P1 Ru6 Zn5 (No. 71)
functional: PET-OMat-S (machine-learned potential)
unit cell volume (24 atoms): 327.4 Å³

molybdenum triselenide (MoSe3) (No. 3)
functional: r2SCAN+rVV10
unit cell volume: 631.4 Å³
number of formula units Z: 6
volume per atom: 26.31 Å³

Zr4RhAg (P4/mmm)
functional: DFT-r2SCAN
unit cell volume (6 atoms): 122.1 Å³

Ca2 Cl6 Pb1 (No. 58)
functional: DFT-PBEsol
unit cell volume (18 atoms): 517.5 Å³

sulvanite-type Cu3TaS4 (P-43m)
functional: HSEsol
unit cell volume: 164.8 Å³
number of atoms in the cell: 8

EuLu2Po4 (P2/m)
functional: r2SCAN+rVV10
cell volume V (7 atoms): 254.7 Å³

Hg3 Se1 Te2 (No. 44)
functional: SevenNet-0 (machine-learned potential)
unit cell volume (12 atoms): 420.3 Å³

H2 I4 K1 Tl1 (No. 97)
functional: vdW-DF2
cell volume V (16 atoms): 596.1 Å³

Hf3 O10 Zr2 (No. 166)
functional: PET-OMat-S (machine-learned potential)
conventional cell volume (hexagonal axes): 494.5 Å³
number of formula units Z: 3
volume per atom: 10.99 Å³

Ba2 Br1 Ni2 (No. 187)
functional: DFT-r2SCAN
unit cell volume: 141.8 Å³
number of atoms in the cell: 5

C2 Ti1 V1 (No. 166)
functional: WC
unit cell volume (hexagonal axes, 24 atoms): 225.7 Å³

Cd2 Se1 Te2 Zn1 (No. 119)
functional: DFT-r2SCAN
unit cell volume: 369.7 Å³
number of formula units Z: 2